formula  symmetry  theory  result
Na2AgPdO4  P2/m, monoclinic  hybrid DFT (HSE06)  max abs(m) in Ag atomic spheres 0.46 Bohr magnetons; max abs(m) in O atomic spheres 0.26 Bohr magnetons
MoP2O7  P21, monoclinic  hybrid DFT (HSE06)  max abs(m) in Mo atomic spheres 1.12 Bohr magnetons